{"formula": "alpha-molybdic oxide", "sg": "Pnma, #62", "case": "at 600 K", "xc": "r2SCAN+rVV10", "frequency below which heat is carried (50%) [cm-1]": 98, "frequency below which heat is carried (90%) [cm-1]": 829}
{"formula": "Ca2Ir4ZnSi3", "sg": "P-4m2, #115", "xc": "TM", "density of states within about 0.2 eV of the Fermi level [states/eV per atom]": 0.319}
{"formula": "Cu2Al2TeS3", "sg": "C2", "case": "F on Te's site, in the growth that favours it most", "xc": "r2SCAN with HSE06 band edges", "formation energy with Fermi level at valence band top (charge +1) [eV]": 0.64, "formation energy with Fermi level at valence band top (charge -1) [eV]": 4.18, "formation energy with Fermi level at valence band top (charge -2) [eV]": 7.21, "formation energy with Fermi level at valence band top (charge -3) [eV]": 9.64}
{"formula": "MnCuAu", "sg": "I4mm", "xc": "r2SCAN", "volume [Å³ per atom]": 15}